DFT results

At the r2SCAN+U shifted to the HSE06 gap level, monoclinic Mn3 O16 Sn3 Te2 [#8] shows a computed blueshift of the absorption onset from the bandgap of 0.04 eV, a lowest photon energy with direct absorption coefficient α_dir ≥ 10 μm⁻¹ of 3.75 eV, a direct absorption coefficient at 589 nm of 2.0 per μm and a limiting efficiency of a 0.5-micrometre-thick solar cell based on the direct absorption spectrum of 24.9 %.
According to DFT (r2SCAN), cubic Hf1 Mn1 [#221] has a density of states at the Fermi level of 1.65 per eV per atom.
At the r2SCAN+rVV10 level, orthorhombic Ga1 Li1 Rb2 Sb2 [#72] shows an electron DOS effective mass of 2.5 m₀, a NC (300 K) of 9.7e+19 per cm³, a CB1–CB2 separation of 0.00 eV, a mh* of 0.67 m₀, a hole density-of-states effective mass of 1.1 m₀ and an effective density of states in the valence band at 300 K of 3.1e+19 per cm³.
According to hybrid DFT (HSE06), KTi(CO3)(PO4) [P21] has a computed band-gap energy of 4.65 eV.
According to r2SCAN+rVV10, 46.5SnO2-17In2O3-27.7SiO2-8.8Ga2O3 glass (mol%) (remark: a learned potential made the glass) has a vibrational specific heat (harmonic, T = 100 K) of 0.176 kJ/(kg K), a vibrational specific heat (harmonic, T = 150 K) of 0.261 kJ/(kg K), a vibrational specific heat (harmonic, T = 200 K) of 0.329 kJ/(kg K), a vibrational specific heat (harmonic, T = 250 K) of 0.381 kJ/(kg K), a vibrational specific heat (harmonic, T = 300 K) of 0.421 kJ/(kg K) and a vibrational specific heat (harmonic, T = 400 K) of 0.475 kJ/(kg K).
At the r2SCAN + spin-orbit coupling level, HfZr3Fe8 [R3m] shows a Hf orbital magnetic moment (spin quantization axis along c) of -0.028 Bohr magnetons.
According to DFT (r2SCAN), orthorhombic silver fluoride (AgF) [#59] has a CIELAB lightness L* of 46, an a* (CIELAB colour) of 1, a b* (CIELAB color) of 2 and a metric chroma C*ab of 2.
At the DFT (r2SCAN) level, orthorhombic Mo1 Nb1 O4 [#60] shows a volume per atom of 11.3 A^3/atom.
According to DFT (r2SCAN), pyrochlore lanthanum zirconate has a gravimetric heat capacity (T = 300 K) of 0.397 kJ/(kg K).
According to hybrid DFT (HSE06), orthorhombic ordered Mg0.5Cd0.5Se0.5S0.5 [#25] (-0.75% isotropic strain within the (001) plane) has an a-axis lattice constant of 3.836 Å, a b-axis length of 5.409 Å, a lattice constant c of 7.793 Å, a density ρ of 5.088 g/cm^3, an average nearest-neighbour interatomic distance of 2.682 Å and a shortest bond length from Se to its first coordination sphere of 2.667 Å.
According to DFT (r2SCAN), cubic Al1 Lu3 O1 [#221] has a volume per atom of 19.3 A^3/atom.
According to DFT (r2SCAN), B-tantalum pentoxide (calculated at 300 K) has a frequency at 50% cumulative lattice thermal conductivity of 60 cm^-1 and a frequency at 90% cumulative lattice thermal conductivity of 223 cm^-1.